DFT results

Calculations on monoclinic Ag₂Au₇In₂ in #12 with r²SCAN yield a cell volume (22 atoms) of 424.7 Å³. Calculations on orthorhombic Ba₃Cu₄Si₂ in #65 with r²SCAN yield a unit-cell volume of 452.5 Å³ and a number of atoms in the cell of 18. Calculations on Co5SnAs2 in Immm with HSE06 (remark: doubtful) yield a unit cell volume (Z = 2) of 231.8 Å³. Calculations on triclinic F₈KLi₂Si in #2 with r²SCAN yield a conventional cell volume (Z = 1) of 147.0 Å³ and a volume per atom of 12.25 Å³. Calculations on monoclinic Ge₂NbSi₂Ti in #5 with PET-MAD-S 1.6 (machine-learned potential) yield a cell volume V (Z = 2) of 180.9 Å³. Calculations on monoclinic O₆Si₂Ti in #5 with PBE yield a cell volume V (18 atoms) of 256.4 Å³. Calculations on Sc3Se2S2 in C2/m with r²SCAN+rVV10 yield a unit cell volume of 299.7 Å³, a number of atoms in the cell of 14 and a volume per atom of 21.41 Å³. With MACE-MPA-0+D3(BJ) (machine-learned potential), we obtain for Hf3ZrO8 in P-43m a volume of the conventional unit cell of 131.9 Å³, a number of formula units Z of 1 and a volume per atom of 10.99 Å³. With r²SCAN, we obtain for hexagonal FeMoO₆Ra₂ in #187 a unit cell volume (20 atoms) of 296.2 Å³. Calculations on tetragonal Au₂InSb in #123 with r²SCAN yield a unit cell volume of 91.94 Å³, a number of atoms in the cell of 4 and a volume per atom of 22.99 Å³. With HSE06, we obtain for monoclinic BiIn₇Sb₂Te₆ in #5 a unit cell volume (Z = 2) of 1165 Å³ and a volume per atom of 36.41 Å³. Calculations on orthorhombic CdRb₂Sn in #63 with r²SCAN yield a unit cell volume of 671.5 Å³ and a number of formula units Z of 4. Calculations on cubic perovskite potassium lead tribromide with r²SCAN yield a unit cell volume of 205.8 Å³ and a number of formula units Z of 1. With PET-MAD-S 1.6 (machine-learned potential), we obtain for trigonal Mg₂SSe₃Zn₂ in #156 a unit cell volume of 189.2 Å³ and a number of formula units Z of 1. Calculations on orthorhombic F₂RbTl in #26 with r²SCAN yield a cell volume (Z = 2) of 176.6 Å³ and a volume per atom of 22.08 Å³. Calculations on tetragonal Ir₂Ni₂OsPt in #123 with r²SCAN yield a cell volume V (6 atoms) of 79.50 Å³.